{"compound": "CrB-type NbB", "system": "300 K", "method": "r2SCAN", "3rd-order/2nd-order force ratio in percent for thermal displacements with classical statistics": 10, "4ph percentage of the scattering rate of heat-carrying modes": 10, "coherences' conductivity κC as a percentage of total lattice thermal conductivity": 0.00}
{"compound": "Cu2O3", "space_group": "R-3c, rhombohedral", "system": "600 K", "method": "r2SCAN", "3rd-order/2nd-order force ratio in percent for thermal displacements with classical statistics": 21, "4ph percentage of the scattering rate of heat-carrying modes": 6, "coherences' conductivity κC as a percentage of total lattice thermal conductivity": 4}
{"compound": "NiO2", "space_group": "P63mc, hexagonal", "system": "600 K", "method": "r2SCAN+U+rVV10", "3rd-order/2nd-order force ratio in percent for thermal displacements with classical statistics": 16, "4ph percentage of the scattering rate of heat-carrying modes": 8, "coherences' conductivity κC as a percentage of total lattice thermal conductivity": 0.00}
{"compound": "4H-SnS2", "space_group": "P63mc, hexagonal", "system": "600 K", "method": "r2SCAN+rVV10", "3rd-order/2nd-order force ratio in percent for thermal displacements with classical statistics": 22, "4ph percentage of the scattering rate of heat-carrying modes": 8, "coherences' conductivity κC as a percentage of total lattice thermal conductivity": 3}
{"compound": "Ba4As2Se", "space_group": "Fd-3m", "system": "at 300 K", "method": "r2SCAN+rVV10", "3rd-order/2nd-order force ratio in percent for thermal displacements with classical statistics": 22, "4ph percentage of the scattering rate of heat-carrying modes": 7, "coherences' conductivity κC as a percentage of total lattice thermal conductivity": 8}
{"compound": "Sc2Se2S", "space_group": "C2/m, monoclinic", "system": "300 K", "method": "r2SCAN", "3rd-order/2nd-order force ratio in percent for thermal displacements with classical statistics": 17, "4ph percentage of the scattering rate of heat-carrying modes": 5, "coherences' conductivity κC as a percentage of total lattice thermal conductivity": 5}
{"compound": "Mn2FeCr3O8", "space_group": "R-3m, rhombohedral", "system": "300 K", "method": "r2SCAN+U", "3rd-order/2nd-order force ratio in percent for thermal displacements with classical statistics": 15, "4ph percentage of the scattering rate of heat-carrying modes": 5, "coherences' conductivity κC as a percentage of total lattice thermal conductivity": 1}
{"compound": "double perovskite NiMnSc2O6", "system": "600 K", "method": "r2SCAN+U", "3rd-order/2nd-order force ratio in percent for thermal displacements with classical statistics": 19, "4ph percentage of the scattering rate of heat-carrying modes": 18, "coherences' conductivity κC as a percentage of total lattice thermal conductivity": 35}